Within rev-vdW-DF2, a 2D sheet of GaInSSe2 (two layers, parallel, Se over Se) is found to have an interlayer binding energy of the bilayer of 0.173 J m-2.